Computed values

Crystal & Symmetry & Case & Method & Remark & Result \\
\hline
K3LiPa2Se6 & #12 & - & r2SCAN+rVV10 & - & net moment 0.00 μB per atom \\
film of Si0.6Al0.4O1.1N0.47 on 4H-SiC & - & - & r2SCAN with hybrid band edges & a learned potential made the glass & hole barrier 1.43 eV \\
Na3AgSn2O6 & #12 & - & r2SCANh & - & electronic permittivity 3.47; lowest optical vibration at Γ 38 cm⁻¹; highest vibration at Γ, with the longitudinal shift 589 cm⁻¹ \\
Sc5As2 & Cmcm & - & PBEsol & - & energy of formation -0.86 eV per atom \\
SnPtS3Te & P3m1 & - & LDA & - & volume 21.2 Å³ per atom \\
Cs3W2Cl9 & P63/mmc & - & r2SCAN+U+rVV10 shifted to the HSE06 gap & - & refractive index at 589 nm (across c) 1.95; refractive index at 589 nm (along c) 2.05 \\
trititanium aluminide (0001) [P63/mmc] on barium magnesium fluoride (010) [Cmc21] & - & - & r2SCAN+rVV10 with HSE06 band edges & this method failed a lab check: a barrier's change between two metals on one substrate & electron barrier 1.85 eV; hole barrier 7.62 eV \\
AgMgRuF6 & P-31c & - & r2SCAN & - & net moment 0.11 μB per atom \\
AgCuIn2S4 & I-42m & Ag vacancy, in the growth that favours it most & r2SCAN with HSE06 band edges & - & formation energy with Fermi level in mid gap 0.45 eV \\
AlCrW2O8 & #13 & at 300 K & r2SCAN+U & - & cubic forces at classical thermal displacements percent of harmonic 14; four phonon percent of heat carrying phonons scattering 3; tunnelling percent of conductivity 4 \\
LuNiSn & #62 & - & r2SCAN & - & mean Bader basin volume (Lu) 15.3 Å³; mean Bader basin volume (Ni) 17.9 Å³; mean Bader basin volume (Sn) 24.4 Å³ \\
MgCo4In6 & #121 & - & r2SCAN & - & plasma frequency 1.17 eV; rms Fermi velocity 2.18 ×10⁵ m/s; resistivity times mean free path 86.9 ×10⁻¹⁶ Ω m²; lowest plasma frequency 1.07 eV; highest plasma frequency 1.35 eV; resistivity times mean free path along best axis 65.8 ×10⁻¹⁶ Ω m² \\
Cu6GaO8 & #225 & - & HSE06 & - & calculated band gap 1.23 eV \\
NiPdB & #11 & - & r2SCAN & - & colour CIELAB (L*) 78; colour CIELAB (a*) 2; colour CIELAB (b*) -2; colour CIELAB (C*) 3 \\
Pb2As3O6Br & #11 & - & r2SCAN & - & bulk modulus 28 GPa \\
K3NaFeCl6 & #15 & - & r2SCAN+U+rVV10 & - & mean Bader charge (K) 0.86 e; mean Bader charge (Na) 0.88 e; mean Bader charge (Fe) 1.35 e; mean Bader charge (Cl) -0.80 e \\
LaNiIn & #189 & - & r2SCAN & - & states at the Fermi level per eV per atom of its element (La 5d) 0.95; states at the Fermi level per eV per atom of its element (La 4f) 0.14; states at the Fermi level per eV per atom of its element (Ni 3d) 0.58; states at the Fermi level per eV per atom of its element (In 5s) 0.046; states at the Fermi level per eV per atom of its element (In 5p) 0.88 \\
ZrMnCoSi2 & #119 & - & r2SCAN & - & electrons per atom (filled shells, Si 3p) 3.1; band centre from the Fermi level (filled shells, Si 3p) -4.07 eV \\
K2CoV2O7 & P-421m & neutral Cu interstitial, 24-atom cell & r2SCAN & - & net spin moment of the cell 7 μB; largest spin moment on one atom 2.499 μB \\
CsK2Rb2F5 & #12 & -2% uniaxial strain along [001] & HSE06+BSE & - & binding energy of the lowest direct exciton 1.292 eV; energy of the lowest bright exciton 6.494 eV; refractive index at 589 nm with excitons 1.499 \\
Fe3(SO4)2(OH)5·2H2O & #1 & - & HSE06 & - & sizes of the largest moments within atomic spheres (Fe) 4.07 μB \\
SrYCuTe2Se & #63 & - & r2SCAN+rVV10 & - & nearest neighbours (Cu–Se) 2.53 Å; nearest neighbours (Cu–Te) 2.62 Å; nearest neighbours (Y–Se) 2.86 Å; nearest neighbours (Sr–Se) 3.14 Å \\
Cd4Te3S & Pmm2 & - & r2SCAN's bands fitted to HSE06's (with spin-orbit coupling) & - & band gap of the bands used, in HSE06 with spin-orbit coupling 1.15 eV \\
Na4Pa3UN8 & #166 & - & r2SCAN & - & energy above hull 0.0 meV/atom; cohesive energy 5.59 eV/atom; density 7.63 g/cm³; formation energy with spin-orbit coupling -1.422 eV/atom \\